tetragonal CoPd$_4$Al$_5$ in P4/mmm / PBEsol / net magnetic moment 0.45 μB per formula unit